DFT results

According to DFT-PBEsol, Mg3Y3IrPt2 intermetallic (space group No. 189) has a cell volume V (9 atoms) of 185.0 Å³.
At the DFT-PBEsol level, CeRu2Si2 (cerium ruthenium silicide) (space group No. 139) shows a cell volume V of 165.6 Å³ and a number of atoms in the cell of 10.
At the rev-vdW-DF2 level, ZnS (space group Cmcm) shows a cell volume V (Z = 4) of 181.1 Å³.
At the DFT-PBEsol level, HfVSn2S8 (hafnium vanadium tin sulfide) (space group No. 12) shows a cell volume V (Z = 2) of 523.8 Å³ and a volume per atom of 21.83 Å³.
According to HSEsol, SrCa3O4 (strontium calcium oxide) (space group No. 221) has a cell volume V (8 atoms) of 114.5 Å³.
At the SCAN level, cubic caesium lead bromide shows a cell volume V (5 atoms) of 207.1 Å³.
According to DFT-PBEsol, TiV5 intermetallic (space group No. 164) has a cell volume V (Z = 1) of 81.45 Å³ and a volume per atom of 13.57 Å³.
At the PET-OMat-S (machine-learned potential) level, BaCa2FeO5 (barium calcium iron oxide) (space group No. 71) shows a cell volume V of 251.2 Å³ and a number of atoms in the cell of 18.
According to MACE-MPA-0 (machine-learned potential), half-Heusler ErNiSb (space group F-43m) has a cell volume V (12 atoms) of 253.4 Å³ and a volume per atom of 21.12 Å³.
According to DFT-PBEsol, GaAlAsP (space group No. 25) has a cell volume V of 86.03 Å³ and a number of formula units Z of 1.
At the SevenNet-l3i5 (machine-learned potential) level, palmierite-type Ba3Nb2O8 shows a cell volume V (hexagonal axes) of 709.6 Å³ and a number of atoms in the cell of 39.
According to DFT-PBE, Rb2CdI4 (rubidium cadmium iodide) (space group No. 139) has a cell volume V of 685.5 Å³ and a number of atoms in the cell of 14.
According to DFT-PBE, ilmenite-type magnesium metastannate has a cell volume V (hexagonal axes, 30 atoms) of 351.0 Å³.
According to Stillinger-Weber (force field), Cd6S2Se3Te (space group No. 156) has a cell volume V (Z = 1) of 331.7 Å³.
According to DFT-PBEsol, zirconium titanate (ZrTiO4) (space group No. 123) has a cell volume V of 60.07 Å³ and a number of atoms in the cell of 6.
According to MACE-MPA-0 (machine-learned potential), Ti2Ni7 intermetallic (space group No. 12) has a cell volume V (18 atoms) of 217.0 Å³.
At the SevenNet-0 (machine-learned potential) level, Ni3PtSeTe3 (space group No. 156) shows a cell volume V of 149.7 Å³, a number of atoms in the cell of 8 and a volume per atom of 18.71 Å³.
According to PBE+D3(BJ), ScBi2SbSe6 (space group R3m) has a cell volume V (hexagonal axes, 30 atoms) of 797.0 Å³ and a volume per atom of 26.57 Å³.
According to DFT (r2SCAN), Hf2AuAl3 intermetallic (space group No. 69) has a cell volume V (Z = 8) of 849.6 Å³.
At the DFT-PBEsol level, Ba2PtCu intermetallic (space group No. 38) shows a cell volume V (Z = 2) of 232.5 Å³.
At the DFT (r2SCAN) level, Y5Pd2Pb (space group I4/mcm) shows a cell volume V (Z = 4) of 838.4 Å³.
According to DFT (r2SCAN), NaCa4Nb3S12 (sodium calcium niobium sulfide) (space group No. 14) has a cell volume V of 2201 Å³ and a number of formula units Z of 4.
According to r2SCAN+rVV10, niobium(III) chloride (NbCl3) (space group No. 38) has a cell volume V of 399.4 Å³ and a number of formula units Z of 4.
According to DFT (r2SCAN), LiAlSiS4 (space group No. 23) has a cell volume V of 325.2 Å³ and a number of formula units Z of 2.
At the r2SCAN+U level, BaMo6O10 (barium molybdenum oxide) (space group No. 62) shows a cell volume V (Z = 4) of 863.6 Å³.
According to DFT (r2SCAN), Mg4CdO5 (magnesium cadmium oxide) (space group No. 12) has a cell volume V of 202.4 Å³ and a number of formula units Z of 2.
According to DFT-PBEsol, K3NaCl4 (space group Cmmm) has a cell volume V of 453.4 Å³ and a number of atoms in the cell of 16.
According to DFT (r2SCAN), Hf4TaIr2Cu3Al2Sn3 (space group No. 5) has a cell volume V (30 atoms) of 579.0 Å³ and a volume per atom of 19.30 Å³.
According to DFT-PBEsol, VCr8 intermetallic (space group No. 139) has a cell volume V of 203.6 Å³ and a number of atoms in the cell of 18.
According to PET-OMat-S (machine-learned potential), Hf2ZrNi intermetallic (space group No. 123) has a cell volume V (4 atoms) of 76.74 Å³ and a volume per atom of 19.19 Å³.
At the PET-OMat-S (machine-learned potential) level, Mn3Ge (manganese germanide) (space group No. 166) shows a cell volume V (hexagonal axes, Z = 3) of 146.6 Å³.
According to MACE-MPA-0 (machine-learned potential), Ti4MoN5 (titanium molybdenum nitride) (space group No. 166) has a cell volume V (hexagonal axes) of 291.1 Å³ and a number of atoms in the cell of 30.